At the r2SCAN meta-GGA level, monoclinic SnCa<sub>2</sub>S<sub>4</sub> [P2<sub>1</sub>/m] shows a unit cell volume of 326.9 Å³ and a number of atoms in the cell of 14.
At the GGA-PBEsol level, cubic thallium chloride (TlCl) [Fm-3m] shows a volume of the unit cell (8 atoms) of 254.5 Å³.